| crystal | space group | system | method | calculated energy gap [eV] |
|---|---|---|---|---|
| (Lu0.35In0.65)2Si2O7 | C2/m, #12 | chemically disordered alloy | HSE06 | 5.12 |
| AuIn2Ti3 | P4/mmm, #123 | (001)-plane biaxial strain: -1.5% | LDA | 0.00 |